Compound; Space group; Functional; Remark; Total magnetic moment per formula unit [μB]
orthorhombic Hf1 Se8 V1 Zr2; #38; DFT (PBEsol); another spin order may be lower; 1.00